Simulation summary

We ran r²SCAN on BiMgO(PO$_{4}$) [P2$_{1}$/c] and found that its rms vibrational amplitude of bismuth along a single axis at T = 298 K is 0.075 angstrom, its rms vibrational amplitude of magnesium along a single axis at T = 298 K is 0.078 angstrom, its rms vibrational amplitude of phosphorus along a single axis at T = 298 K is 0.067 angstrom and its rms vibrational amplitude of oxygen along a single axis at T = 298 K is 0.092 angstrom.